Within r2SCAN meta-GGA, corundum-type Mg₄Ta₂O₉ (P-3c1, #165) is found to have a Frohlich coupling (hole) of 4.9 and a Frohlich coupling (electron) of 2.9. monoclinic Ga₂Se₃ was studied in r2SCAN meta-GGA, where its Frohlich coupling (hole) equals 0.93 and its Frohlich coupling (electron) equals 0.49. 3R-MoTe₂ was studied in r2SCAN meta-GGA, where its Frohlich coupling (hole) equals 0.10 and its Frohlich coupling (electron) equals 0.065.